First-principles data

crystal	space group	theory	permittivity at 633 nm (ε1)	permittivity at 633 nm (ε2)
YAcCo4B4	P4/mmm	r²SCAN	0.39	16
Ta2Ge	Pnma	r²SCAN	3.2	24
EuNpO4	R-3m	r2SCAN+U	8.2	2.1
Sc6PdSb2	P-62m	r²SCAN	1.3	11
HfPd3In2	Cmmm	r²SCAN	-0.44	18
Sr2RhPt3Zn4	P-4m2	r²SCAN	-7.3	20
Sc2PtCuGa4	Amm2	r²SCAN	3.4	24
PdCu3Al2	Fddd	r²SCAN	-9.4	9.1
ZrPd	Cmcm	r²SCAN	-2.9	18
WRh5Ir4	P1	r²SCAN	-24	41
Hf6IrSn	R-3	r²SCAN	1.6	24
Ba2AuBi2	C2/m	r2SCAN+rVV10	8.3	16